Simulation summary

compound & symmetry & case & method & mean Ta–neighbor distance (4 nearest neighbors) [angstrom] \\
\hline
Ta$_2$Nb$_2$CN$_2$ & Pmm2, orthorhombic & (2+2) SL & DFT-PBEsol & 2.176 \\